DFT results

r2SCAN+U+rVV10 predicts that the zinc vanadium chloride ZnVCl4 (#10) has an electron mass (at 5° from c) of 1.0 m_e and an electron mass (across that direction) of 0.49 m_e. r2SCAN meta-GGA gives the La-Ni-Al compound La5Ni2Al3 (#63) a magnetic moment of 0.00 μB per atom. r2SCAN meta-GGA predicts that the lanthanum tin nitride La5Sn3N (#193) has a nearest neighbours (La–N) of 2.66 Å and a nearest neighbours (La–Sn) of 3.31 Å. r2SCAN meta-GGA gives Cr3AsN (I4/mcm) a unscreened plasma energy of free electrons of 3.83 eV, a least unscreened plasma energy over polarisations of 3.64 eV, a sunlight absorbed by an opaque piece of 47 %, a daylight through a 10 nm film of 25 % and a mean interband ε2 from 800 to 2500 nm of 26.